Calculated properties

| Crystal | Space group | Functional | Result |
|---|---|---|---|
| lanthanum bismuth palladium sulfide (LaBiPdS5) | P21/c, monoclinic | r2SCAN+rVV10 | unit cell volume 703.0 Å³; number of atoms in the cell 32 |
| CsIO3 | R3m, rhombohedral | revPBE | volume of the unit cell (hexagonal axes) 383.6 Å³; number of formula units Z 3; volume per atom 25.57 Å³ |
| hafnium titanium nitride (Hf2TiN2) | C2/m, monoclinic | r²SCAN | unit cell volume 260.5 Å³; number of formula units Z 4 |
| AlB5N6 | P3m1, trigonal | r²SCAN | unit cell volume 79.63 Å³; number of formula units Z 1 |
| cementite-type Co3C | - | r²SCAN | cell volume 144.5 Å³; number of atoms in the cell 16 |
| Ca2Cu3O4Br2 | I4/mmm, tetragonal | r2SCAN+rVV10 | cell volume 362.3 Å³; number of formula units Z 2 |
| calcium gallium oxide (CaGa2O4) | Fd-3m, cubic | r2SCAN+rVV10 | volume of the unit cell 651.3 Å³; number of formula units Z 8; volume per atom 11.63 Å³ |
| rubidium magnesium indium chloride (RbMgInCl6) | P312, trigonal | r²SCAN | unit cell volume 272.9 Å³; number of formula units Z 1; volume per atom 30.32 Å³ |
| lithium thallium indium chloride (LiTl2InCl6) | Fm-3m, cubic | r2SCAN+rVV10 | unit cell volume (Z = 4) 995.6 Å³ |
| calcium zinc bismuth fluoride (CaZnBiF) | P4/nmm, tetragonal | PET-MAD-S 1.6 (machine-learned potential) | cell volume V 168.0 Å³; number of formula units Z 2 |
| lithium cadmium iridium oxide (Li3Cd2IrO6) | C2/m, monoclinic | r²SCAN | volume of the conventional unit cell 264.0 Å³; number of formula units Z 2; volume per atom 11.00 Å³ |
| intermetallic MgLaAg2Cu2 | P-3m1, trigonal | HSE06 | volume of the conventional unit cell (Z = 1) 121.7 Å³ |